Calculated properties

Q: What does DFT (r2SCAN) give for BaSrY2S5 (C2/m)?
A: The magnetic moment per formula unit is 0.00 μB.

Q: What does DFT (r2SCAN) give for VW intermetallic (Fd3̄m)?
A: The net magnetic moment per formula unit is 0.00 μB.